Computed values

* TiVSi [I4/mmm]: r2SCAN meta-GGA C11 197 GPa, C12 189 GPa, C13 96.6 GPa, C33 356 GPa, C44 99.0 GPa, C66 168 GPa
* K5AuP2 [#194]: r2SCAN+rVV10 (remark: elastically unstable) C11 39.4 GPa, C12 17.7 GPa, C13 6.9 GPa, C33 57.8 GPa, C44 -0.6 GPa
* Mn(AsF6)2 (manganese(II) hexafluoroarsenate) [#2]: r2SCAN+U+rVV10 C11 40.9 GPa, C12 13.0 GPa, C13 14.3 GPa, C22 59.3 GPa, C23 19.0 GPa, C33 38.0 GPa
* SrAlF5 (strontium pentafluoroaluminate) [#14]: r2SCAN meta-GGA C11 139 GPa, C12 37.6 GPa, C13 54.4 GPa, C22 147 GPa, C23 33.4 GPa, C33 119 GPa
* Bi2O2(BO3) [#36]: r2SCAN meta-GGA C11 174 GPa, C12 84.8 GPa, C13 40.1 GPa, C22 186 GPa, C23 33.3 GPa, C33 114 GPa
* Ca2CrTiO6 [P21/c]: r2SCAN+U C11 323 GPa, C12 137 GPa, C13 121 GPa, C22 320 GPa, C23 110 GPa, C33 362 GPa
* Y3Ru3Ge2Si [P-62m]: r2SCAN meta-GGA C11 225 GPa, C12 97.5 GPa, C13 91.8 GPa, C33 204 GPa, C44 101 GPa
* WCrRh6 [#123]: r2SCAN meta-GGA C11 514 GPa, C12 101 GPa, C13 189 GPa, C33 435 GPa, C44 201 GPa, C66 118 GPa
* rock-salt InSe [Fm-3m]: r2SCAN meta-GGA C11 67.8 GPa, C12 52.8 GPa, C44 16.2 GPa
* V2NiRh3 [#65]: r2SCAN meta-GGA C44 136 GPa, C55 149 GPa, C66 180 GPa
* Sr2NiPdAl4 [Amm2]: r2SCAN meta-GGA C44 29.3 GPa, C55 29.8 GPa, C66 62.5 GPa
* MgTiZn [#129]: r2SCAN meta-GGA C11 87.9 GPa, C12 53.7 GPa, C13 45.2 GPa, C33 107 GPa, C44 63.0 GPa, C66 66.5 GPa
* Sr5InGa5 [P-6m2]: r2SCAN meta-GGA C11 61.2 GPa, C12 19.3 GPa, C13 24.9 GPa, C33 69.5 GPa, C44 20.1 GPa
* Fe2Se3S [#6]: r2SCAN meta-GGA C11 259 GPa, C12 85.3 GPa, C13 41.7 GPa, C22 258 GPa, C23 39.2 GPa, C33 329 GPa
* Hf6FeSe2 [#189]: r2SCAN meta-GGA C11 222 GPa, C12 95.1 GPa, C13 92.0 GPa, C33 225 GPa, C44 95.6 GPa
* C7H11KO9S [#2]: r2SCAN+rVV10 C11 29.4 GPa, C12 14.3 GPa, C13 16.0 GPa, C22 32.4 GPa, C23 13.9 GPa, C33 44.5 GPa
* BaCr2(SeO3)4 [#2]: r2SCAN+U C11 147 GPa, C12 29.8 GPa, C13 45.4 GPa, C22 75.2 GPa, C23 38.2 GPa, C33 106 GPa
* HfNb3C4 [#65]: r2SCAN meta-GGA C44 185 GPa, C55 258 GPa, C66 185 GPa
* YNiSb [F-43m]: r2SCAN meta-GGA C11 205 GPa, C12 44.9 GPa, C44 51.2 GPa
* La5Co4 [#12]: r2SCAN meta-GGA C46 2.7 GPa
* Cr3PdN [#115]: r2SCAN meta-GGA C11 265 GPa, C12 104 GPa, C13 79.6 GPa, C33 275 GPa, C44 75.1 GPa, C66 73.9 GPa
* YNbPt2Sn2 [#31]: r2SCAN meta-GGA C44 63.6 GPa, C55 67.7 GPa, C66 54.8 GPa
* K3Ti2Br9 [P21]: r2SCAN+U+rVV10 (remark: elastically unstable) C46 -0.7 GPa
* Y6PtAs2S3 [#12]: r2SCAN meta-GGA C46 -9.4 GPa